With r²SCAN0, we obtain for CdPd7BrF15 in P1 a maximum local magnetic moment of 1.51 Bohr magnetons, a magnetisation μ0M of 0.07 T and an energy advantage of parallel spin alignment over the best alternative arrangement of -27.9 meV per magnetic atom.